DFT results

Calculations on a vacant P site (VP) in BaSi7P10 (P1) (position 1a, x/a = 0.54, y/b = 0.17, z/c = 0.91) with r2SCAN with HSE06 band edges yield a no. of unpaired electrons for defect charge +1 of 0.00, a no. of unpaired electrons for defect charge 0 of 1 and a no. of unpaired electrons for defect charge -1 of 0.00.

With r²SCAN, we obtain for SnRa2O4 (I4/mmm) a NN Sn–O separation of 2.06 Å and a NN Ra–O separation of 2.80 Å.

With derived from displacements and Berry phases for the dielectric response (r2SCAN+U), we obtain for Co2CuSiO5 (C2/m) a frequency of the softest polar mode of 85 cm^-1.

Calculations on a Ga-on-La antisite defect (GaLa) in GaLa2N3 (C2/c) (8f (0.24, 0.21, 0.85), at equilibrium with the competing phases the host would decompose into) with r2SCAN with HSE06 band edges yield a formation energy at the VBM for charge state +2 of 2.58 eV, a formation energy at the VBM for charge state +1 of 2.17 eV, a formation energy at the VBM for charge state 0 of 2.23 eV, a formation energy at the VBM for charge state -1 of 4.26 eV, a formation energy at the VBM for charge state -2 of 6.33 eV and a formation energy at the VBM for charge state -3 of 9.29 eV.

Calculations on ScYSe (P4/nmm) with SCAN (remark: doubtful: it includes the strain energy of another functional's geometry) yield an enthalpy of formation of -1.2 eV per atom.

Calculations on rutile-type PdF2 (P4_2/mnm) (initial structure: rutile) with r²SCAN (remark: doubtful) yield a lattice parameter c of 3.571 Å. Measurements on it find a = 4.93, c = 3.38 Å (rutile).

With PBEsol, we obtain for Ca3TaN3 (Cmcm) a V/N of 17 Å3/atom.

Calculations on Sc3Co2Sn4 (C2/m) with r²SCAN yield an elastic constant C46 of 4.9 GPa.

Calculations on InY2RbSe4 (P-6m2) with r2SCAN+rVV10 yield a ratio of bulk modulus to shear modulus of 1.73, a longitudinal sound velocity v_L of 3.88 km s⁻¹, a shear-wave speed c_s of 2.21 km s⁻¹, an average sound velocity of 2.46 km s⁻¹, a θ_D of 238 K and a minimal lattice thermal conductivity (k_min) of 0.49 W m⁻¹ K⁻¹.

Calculations on MgCs2H4 (I4/mmm) with r²SCAN yield a gravimetric heat capacity at constant volume (298 K) of 0.371 J/g·K.

Calculations on Ga incorporated on the Cr sublattice (GaCr) (4-fold site) in Cr23C6 (Fm-3m) (site fraction 1/23) with rev-vdW-DF2 yield a mean density of states in a window of roughly ±0.4 eV centred on E_F of 0.923 states/eV per atom.

With r2SCAN+D4, we obtain for Si2Se (Cmcm) an enthalpy of formation of -0.2 eV per atom.

With r²SCAN, we obtain for SrAs2O6 (P-31m) a Frohlich constant for electrons of 2.10, a binding energy of the electron polaron of 138 meV, an electron polaron effective mass of 0.71 m_e and a mean longitudinal optical phonon energy of 64 meV.

Calculations on Na3(BH4)2 (R-3m) with r²SCAN yield a mass per unit volume of 1.05 g/cc, a signed distance to the hull of all other phases (positive above) of 38 meV/atom, a cohesive energy per atom of 2.96 eV per atom and a DOS(E_F) of 0.05 per eV per atom.

With PBEsol, we obtain for NiV5 (Cmmm) (at a pressure of 6 GPa) a lowest zone-center optical phonon frequency (negative if imaginary) of 150.3 cm^-1.

Calculations on Hf4SnTe5 (C2/m) with r2SCAN+rVV10 yield a volume-normalised absorption cross-section of a small spherical particle in water over 400–700 nm of 16 μm²/μm³ and a volume-normalised absorption cross-section of a small spherical particle in water over 700–1350 nm of 7.0 μm²/μm³.